First-principles data

HNaO<sub>9</sub>S<sub>2</sub>Sr<sub>2</sub> (P3<sub>1</sub>) by a learned potential, on slabs that it relaxed and DFT didn't -> mean surface energy of the equilibrium shape, from slabs that a learned potential relaxed and DFT didn't 0.48 J/m², share of the equilibrium shape on its main form of face, from slabs that a learned potential relaxed and DFT didn't 38 %, flatness of the equilibrium shape, from slabs that a learned potential relaxed and DFT didn't 1, elongation of the equilibrium shape, from slabs that a learned potential relaxed and DFT didn't 1.89, sphericity of the equilibrium shape, from slabs that a learned potential relaxed and DFT didn't 0.88
B<sub>2</sub>Fe<sub>2</sub>Ta (Cmmm) by a learned potential, on slabs that it relaxed and DFT didn't -> mean surface energy of the equilibrium shape, from slabs that a learned potential relaxed and DFT didn't 3.155 J/m², share of the equilibrium shape on its main form of face, from slabs that a learned potential relaxed and DFT didn't 28 %, flatness of the equilibrium shape, from slabs that a learned potential relaxed and DFT didn't 1.11, elongation of the equilibrium shape, from slabs that a learned potential relaxed and DFT didn't 1.05, sphericity of the equilibrium shape, from slabs that a learned potential relaxed and DFT didn't 0.96